First-principles data

## NiCaAs [I41md, #109]
r²SCAN results
magnetic moment: 0.00 μ_B/atom

## Al2Ga2Au5 [P-1, #2]
r²SCAN results
unscreened intraband plasma energy: 5.71 eV
lowest of the three principal unscreened plasma energies: 5.19 eV
lowest-energy plasmon: 12.56 eV
plasmonic figure of merit −ε′/ε″ at 633 nm: 0.47
solar absorptance of an opaque sample: 29 %
luminous transmittance T_lum for a 10 nm thin film: 18 %

## Cu4Ca2Te3Se [Cm, #8], at 6 GPa
PBEsol results
lowest ω_opt(Γ) (< 0 if imaginary): 37.84 cm^-1

## Ti2Si [P-62m, #189]
r²SCAN results
V/N: 15.7 Å3/atom

## Sn2PtPdZr2 [Pm, #6]
r²SCAN + spin-orbit coupling results
hole-band spin splitting: 0.00 meV
spin splitting of the conduction band: 12 meV
spin-splitting coefficient αCB: 0.21 eV Å

## Co5RhO8 [R-3m]
r²SCAN+U results
calculated Eg^dir: 1.65 eV

## ZnPdIr2Mg2Y3 [Amm2, #38]
r²SCAN results
bare plasma frequency ωpl: 3.40 eV
root-mean-square Fermi velocity: 3.57 ×10⁵ m/s
ρ0λ product: 16.7 ×10⁻¹⁶ Ω m²
smallest intraband plasma frequency: 3.03 eV
max. plasma freq.: 3.95 eV
ρ0λ along the best axis: 12.3 ×10⁻¹⁶ Ω m²

## FePS [P21/c, #14], F substitutional on S
r²SCAN with HSE06 band edges results
ZPL energy for electron capture by the +1 charge state: 0.65 eV
Franck–Condon relaxation energy on electron trapping by the +1 charge state: 0.20 eV
average phonon energy ⟨ħω⟩ for electron trapping at a defect of charge +1: 41 meV
Huang–Rhys factor (lower bound) for electron capture in the +1 charge state: 5.0
classical ΔEb for nonradiative electron capture at charge +1: 0.24 eV
emission maximum assuming radiative electron capture by a center of charge +1: 0.44 eV